{"formula": "HgZn3STe3", "sg": "P3m1", "xc": "DFT-HSE06", "theoretical min. direct gap [eV]": 0.525, "hole effective mass (harmonic mean over directions) [m_e]": 0.232}
{"formula": "Ba2FeRuO6", "sg": "Fm-3m", "xc": "r²SCAN+U", "upper limit of the phonon spectrum [cm-1]": 712, "average phonon frequency [cm-1]": 297, "Debye temperature from the first moment of the phonon density of states [K]": 569, "largest phonon band gap [cm-1]": 106, "zero-point energy [meV atom⁻¹]": 55.2, "mass-specific isochoric heat capacity at 298 K [kJ/(kg K)]": 0.390}
{"formula": "Mn3As", "sg": "Pm-3n", "case": "double counting: fixed, bands: pbesol, kelvin: 600", "xc": "PBEsol+DMFT at 600 K with a fixed double counting", "magnetic-ion share of the DMFT DOS at the gap edge where that share is smaller (0 if gapless or if a wide band sets the gap) [%]": 0.00}
{"formula": "C26H20N2O2S4", "sg": "P-1", "xc": "r²SCAN+rVV10", "m_e* (DOS) [m_e]": 7.4, "N_c at room temperature [per cm³]": 5e+20, "gap to the next-higher conduction band [eV]": 1.66, "hole effective mass [m_e]": 6.3, "density of states effective mass of holes [m_e]": 5.5, "valence-band effective DOS at room temperature [per cm³]": 3.3e+20}
{"formula": "BaNi5Sb2", "sg": "Immm", "xc": "DFT-r2SCAN", "barium 5d density of states at the Fermi energy per eV per barium atom": 0.39, "nickel 3d density of states at the Fermi energy per eV per nickel atom": 0.99, "antimony 5s density of states at the Fermi energy per eV per antimony atom": 0.042, "antimony 5p density of states at the Fermi energy per eV per antimony atom": 0.51}
{"formula": "Pt3In/AlGaAs2(110) interface", "xc": "DFT-r2SCAN", "interfacial energy σ [J/m²]": -0.11}
{"formula": "CrPSe3S", "sg": "C2/m", "case": "at 300 K", "xc": "r²SCAN+rVV10", "frequency below which phonons contribute 50% of κ_L [cm-1]": 37, "frequency below which phonons contribute 90% of κ_L [cm-1]": 116}
{"formula": "hydroxylborite (Mg3(BO3)(OH)3)", "xc": "DFT-r2SCAN", "stiffness matrix element C11 [GPa]": 242, "stiffness matrix element C12 [GPa]": 73.4, "stiffness matrix element C13 [GPa]": 55.9, "stiffness matrix element C33 [GPa]": 187, "stiffness matrix element C44 [GPa]": 48.3}